Computed values

Q: What does r²SCAN give for BaCo2Ge2O7 [Pnma, no. 62]?
A: The largest atom-resolved magnetic moment is 2.45 μ_B, the J_s is 0.00 T and the energetic preference for ferromagnetism over the lowest-lying alternative ordering is -22 meV per magnetic atom.

Task: estimate the GGA-PBEsol result for V2C [P-3m1].
Answer: ρ_ph(300 K) in the ab plane 28.96 μΩ·cm, phonon contribution to the c-axis resistivity at 300 K 26.43 μΩ·cm, electron-phonon coupling parameter 0.159 and mean free path of electrons at 300 K 9.407 nm

Task: estimate the r²SCAN result for DyHO [Pnma, no. 62].
Answer: density 7.98 g cm⁻³ and energy above the lowest-energy combination of other phases -29 meV/atom

Q: What does r²SCAN give for NaAl2Si2 [P-3m1]?
A: The cell volume per atom is 21.4 Å³/atom.

Q: What does GGA-PBE give for nickel(II) telluride [P63/mmc, no. 194] (in the unit cell of PdTe)?
A: The lowest optical phonon frequency at Γ (imaginary shown as negative) is 71.13 cm^-1.

Task: estimate the a learned potential, on a structure that the potential relaxed and DFT didn't result for RbKSe [Pnma].
Answer: equilibrium volume V_0 from ML force field relaxation only (no DFT relaxation) 35.86 Å³/atom, ΔE_f with both energy and relaxation from an ML potential instead of DFT -1.214 eV per atom and energy relative to competing phases from a machine-learning potential, on a geometry optimized with the potential but not with DFT 56 meV/atom

Q: What does r²SCAN give for Ta4C3 [Pm-3m]?
A: The net spin moment is 0.00 μB per atom.

Q: What does DFT-LDA give for B4N3P [Imm2, no. 44] (remark: doubtful: it includes the strain energy of another functional's geometry)?
A: The formation energy from the elements is -0.72 eV per atom.

Q: What does MACE-MPA-0 (machine-learned potential) give for hexagonal close-packed lutetium (+1% (0001) biaxial strain)?
A: The lowest optical phonon frequency at Γ (imaginary shown as negative) is 53.21 cm^-1.

Task: estimate the r²SCAN result for LaRhN [P4/mmm, no. 123].
Answer: formation energy from the elements -1.00 eV per atom

Experiment gives KPdF3 (Pnma) a density of 4.4 g/cm³ (orthorhombic, GdFeO3 type, calculated from X-ray cell).
Task: estimate the r²SCAN result for KPdF3 [Pnma, no. 62].
Answer: density 4.39 g cm⁻³ and cohesion energy 3.59 eV per atom

Q: What does r²SCAN give for TcAl [P4/mmm]?
A: The density is 7.29 g cm⁻³ and the DOS(E_F) is 0.781 per eV per atom.